Computed values

C6H8AgBrN2 in P21/c / r²SCAN+rVV10 / energy above hull: 191 meV/atom / cohesive energy: 4.51 eV/atom / density: 2.55 g/cm³
Ba$_{6}$Ge$_{2}$NF in #14 / r²SCAN+rVV10 / quadrupole coupling size (N): 0.096 MHz / highest NQR line (N): 0.082 MHz / field gradient Vzz (F): 0.184 ×10²¹ V/m² / field gradient's asymmetry (F): 0.58